We ran DFT-PBEsol on Hf4RhZn [P4/mmm] (+2% biaxial strain in the (001) plane) (remark: without LO-TO splitting) and found that its highest optical phonon frequency at Γ is 173 cm-1. We ran DFT (r2SCAN) on Pt3NaB(0001) [P6/mmm] (terminated by 3 Pt over NaB2) and found that its work function Φ is 5.3 eV. We ran DFT-PBEsol on the (100) surface of InSnBi [I4mm] (5.4 Å film) and found that its surface energy γ is 0.4 J/m². When amorphous Al46Pb23Ge16Zr15 oxide is calculated with r2SCAN+rVV10 (remark: a learned potential made the glass), the minimum thermal conductivity κ_min at 300 K from the Cahill model is 0.81 W/(m·K), the glass-limit thermal conductivity from Cahill's formula for T ≫ Θ_D is 0.88 W/(m·K), the longitudinal speed of sound is 4.43 km s⁻¹ and the shear sound velocity is 2.36 km s⁻¹. We ran r2SCAN, against HSE06's band edges on a Cu_Cd center in Zn4CdSe4S [Imm2] and found that its acceptor transition level relative to the valence band maximum is 1.12 eV and its energy separation between the deepest defect level and the nearest band edge is 1.12 eV. We ran DFT (r2SCAN) on Ag2LaO4 [C2/c] and found that its largest local moment is 0.38 Bohr magnetons, its magnetisation μ_0M is 0.00 T and its energy advantage of parallel spin alignment over the best alternative arrangement is -7 meV per magnetic atom. We ran DFT (r2SCAN) on AgPd2 [C2/m] and found that its plasma energy is 4.69 eV, its root-mean-square Fermi velocity is 3.73 ×10⁵ m/s, its ρ·λ is 9.95 ×10⁻¹⁶ Ω m², its min. plasma freq. is 4.06 eV, its ω_p,max is 5.55 eV and its ρλ along the most favorable axis is 6.58 ×10⁻¹⁶ Ω m². When AlIn4As5 [I-4m2] is calculated with PET-OMat-S (machine-learned potential), the softest optical mode frequency at q = 0 (negative if unstable) is 44.22 cm-1, the direction-averaged lattice contribution to the thermal conductivity at 300 K is 13.23 W/(m·K), the 300 K lattice thermal conductivity (LTC) transverse to the c axis is 14.96 W/(m·K) and the average κ_L at 300 K (isotopically pure) is 13.25 W/(m·K). We ran DFT (r2SCAN) on AgSeF6 [P312] (remark: has imaginary modes; may be too low, without LO-TO splitting) and found that its ω_max is 475 cm-1. We ran r2SCAN+rVV10 on LaB [Cmcm] and found that its cell volume per atom is 22 A^3/atom. We ran DFT (r2SCAN) on MoVNbTa [Imm2] and found that its EFG V_zz (Mo) is 2.54 ×10²¹ V/m², its η_Q(Mo) is 0.99, its magnitude of the Mo quadrupole coupling constant is 1.35 MHz and its position of the highest-frequency peak in the molybdenum NQR spectrum is 0.358 MHz. When ScPSe2S2(010) [P-1] (terminated by Se over S) is calculated with r2SCAN+rVV10, the isotropic surface stress f (tensile positive) is 0.3 N/m. We ran DFT (r2SCAN) on InMg2La [P4/mmm] and found that its plasma energy is 3.84 eV, its root-mean-square Fermi velocity is 5.12 ×10⁵ m/s, its ρ·λ is 17.7 ×10⁻¹⁶ Ω m², its min. plasma freq. is 3.51 eV, its ω_p,max is 3.99 eV and its ρλ along the most favorable axis is 16.2 ×10⁻¹⁶ Ω m². We ran DFT (r2SCAN) on ScRuCo2C [P4/mmm] (+2% biaxial strain in the (001) plane, other dimensions held) and found that its softest optical mode frequency at q = 0 (negative if unstable) is 153.3 cm-1. When InP2O4Br [P4/mmm] is calculated with hybrid DFT (HSE06), the softest optical mode frequency at q = 0 (negative if unstable) is -466.1 cm-1. When Na4SeO5 [I4] is calculated with r2SCAN shifted to the HSE06 gap, the photon energy at which the direct absorption coefficient reaches 1 μm⁻¹ is 4.07 eV, the calculated absorption onset relative to the band gap is 0.73 eV, the photon energy at which the direct absorption coefficient reaches 10 μm⁻¹ is 4.93 eV, the direct contribution to the absorption coefficient at 589 nm is 0.00 per μm and the ideal solar cell efficiency for a 0.5 μm thick absorber with direct absorption only is 0.2 %. When MnSAt [Pmmn] is calculated with r2SCAN+rVV10, the formation enthalpy is -0.7 eV atom⁻¹. We ran r2SCAN+rVV10 on RbAuPuS3 [Cmcm] and found that its electron effective mass is 6.10 m_e. When W7Nb2 [P-3m1] is calculated with optPBE-vdW (remark: doubtful), the near-Fermi-level density of states (DOS, window half-width ≈ 0.2 eV) is 0.409 states/eV per atom. We ran hybrid DFT (HSE06) on Hf4C3S [Cmmm] and found that its near-Fermi-level density of states (DOS, window half-width ≈ 0.4 eV) is 0.192 states/eV per atom. When a cubic NdSe(100)/cubic ZnS(110) junction is calculated with r2SCAN+rVV10 (remark: this method failed a lab check: work of separation), the interfacial work of separation is 0.78 J/m². When CaSrSi4 [I-4m2] is calculated with DFT (r2SCAN), the cell volume per atom is 22 A^3/atom. When Bi12YO20(111) [I23] (terminated by O (out of Bi3O7) over 3 O and, on the other side, terminated by Bi3O6 (out of Bi3O7) over 3 O) is calculated with DFT (r2SCAN), the mean E_surf is 0.35 J/m². We ran hybrid DFT (HSE06) on Cu2O5S [C2/c] and found that its HSE06 mean altermagnetic band splitting is 0.067 eV.